First-principles data

[r2SCAN+U] AcFeO3 (Pm-3m, #221): unit cell volume = 63.05 Å³, number of atoms in the cell = 5, volume per atom = 12.61 Å³
[r²SCAN] Pd7Zn (Fm-3m): unit cell volume (Z = 4) = 470.6 Å³
[r²SCAN] Ba3Zn3Ge2 (Cmcm): unit cell volume = 950.1 Å³, number of atoms in the cell = 32, volume per atom = 29.69 Å³
[DFT-LDA] SrCu3AuSb2 (R3m, #160): unit cell volume (hexagonal axes, 21 atoms) = 399.2 Å³, volume per atom = 19.01 Å³
[r²SCAN] Sc3Hf2B4N3 (P63/mmc): unit cell volume = 256.6 Å³, number of atoms in the cell = 24
[r²SCAN] Sc3Pd2 (P4/mbm, #127): unit cell volume = 198.0 Å³, number of formula units Z = 2
[GGA-PBEsol] ZnCrF6 (R-3, #148): unit cell volume (hexagonal axes, Z = 3) = 288.2 Å³
[HSE] BiNbO4 (C2/c, #15): unit cell volume (Z = 4) = 313.8 Å³
[r²SCAN] Zr6SnTe (Pm-3): unit cell volume (Z = 1) = 177.2 Å³
[GGA-PBEsol] glaserite-type K3YV2O8: unit cell volume = 226.6 Å³, number of atoms in the cell = 14, volume per atom = 16.19 Å³
[r²SCAN] ScMnCo (P4mm, #99): unit cell volume (Z = 2) = 93.72 Å³, volume per atom = 15.62 Å³
[r²SCAN] NbTiCN (P3m1): unit cell volume (Z = 1) = 42.89 Å³, volume per atom = 10.72 Å³